| crystal | symmetry | theory | static ε_r | measured |
|---|---|---|---|---|
| TiO2 | #62 | DFT-PBEsol | 13 | TiO2 (rutile, P42/mnm): static permittivity 100 (298 K) |
| Hf3HF11 | #1 | DFT-r2SCAN | 12 | - |